DFT results

[r²SCAN+rVV10] cesium tin oxide (Cs₂Sn₂O₃) (#199): unit cell volume = 707.0 Å³, number of atoms in the cell = 28, volume per atom = 25.25 Å³
[rVV10] VTeSe₄ (#2): cell volume V (Z = 2) = 303.5 Å³
[DFT-r2SCAN] Mg₂ZrFeRh₄ intermetallic (#123): unit cell volume (8 atoms) = 119.8 Å³
[r²SCAN+D4] CaHOF (#160): unit cell volume (hexagonal axes, 12 atoms) = 162.7 Å³